Simulation summary

Rh3PtCu4 (P2/m); PBEsol+DMFT; Sommerfeld coefficient γ: 18.672 mJ/(mol K²)
Mn3Pt (Pm-3m), (111) surface, 4.1 Å film; PBEsol+DMFT; Sommerfeld coefficient γ: 28.816 mJ/(mol K²)
tetragonal NbAl (P4/nmm, No. 129); PBEsol+DMFT; Sommerfeld coefficient γ: 4.522 mJ/(mol K²)
rhombohedral CoRu (R-3m, No. 166), at 9 GPa; PBEsol+DMFT; Sommerfeld coefficient γ: 9.186 mJ/(mol K²)
hexagonal V3N (P6322, No. 182); PBEsol+DMFT; Sommerfeld coefficient γ: 17.752 mJ/(mol K²)
tetragonal ordered Ta0.5Nb0.5Al3 (P4/mmm, No. 123); PBEsol+DMFT; Sommerfeld coefficient γ: 7.924 mJ/(mol K²)
hexagonal MoNiCu (P-6m2, No. 187); PBEsol+DMFT; Sommerfeld coefficient γ: 3.426 mJ/(mol K²)
Ru4IrCo (P3m1), -0.8% uniaxial strain along [11-20]; PBEsol+DMFT; Sommerfeld coefficient γ: 24.282 mJ/(mol K²)
monoclinic Nb10SnPb (C2/m, No. 12), -2.25% uniaxial strain along [100], other dimensions held; PBEsol+DMFT; Sommerfeld coefficient γ: 27.65 mJ/(mol K²)
orthorhombic CuTi2SbP2 (Pmm2, No. 25); PBEsol+DMFT; Sommerfeld coefficient γ: 13.392 mJ/(mol K²)
tetragonal Pd4Se (P-421c, No. 114), -3% biaxial strain in the (001) plane; PBEsol+DMFT; Sommerfeld coefficient γ: 5.725 mJ/(mol K²)
tetragonal Ti2Fe2Ir2SnAl (P-4m2, No. 115), -2% uniaxial strain along [110]; PBEsol+DMFT; Sommerfeld coefficient γ: 25.040 mJ/(mol K²)
Cr3Co, (001) film, about 8 Å thick ({110} on the underlying cubic axes), with Fe for the outermost Co; PBEsol+DMFT; Sommerfeld coefficient γ: 38.596 mJ/(mol K²)
monoclinic WMoN (P2/m, No. 10); PBEsol+DMFT; Sommerfeld coefficient γ: 4.548 mJ/(mol K²)
rhombohedral HfZrCrMn3 (R3m, No. 160); PBEsol+DMFT; Sommerfeld coefficient γ: 36.804 mJ/(mol K²)
orthorhombic FeCoB (Ima2, No. 46); PBEsol+DMFT; Sommerfeld coefficient γ: 38.22 mJ/(mol K²)